First-principles data

Task: estimate the r2SCAN meta-GGA result for HfV3C (Pnma).
Answer: conventional cell volume 256.6 Å³ and number of formula units Z 4

Task: estimate the GGA-PBEsol result for Pb2Mn2Ba (I4/mmm).
Answer: conventional cell volume 260.9 Å³ and number of atoms in the cell 10

Task: estimate the PET-OMat-S (machine-learned potential) result for InB3N2As2 (R3m).
Answer: conventional cell volume (hexagonal axes, Z = 3) 301.6 Å³

Task: estimate the PET-OMat-S (machine-learned potential) result for Co2W (Immm).
Answer: conventional cell volume 73.65 Å³ and number of formula units Z 2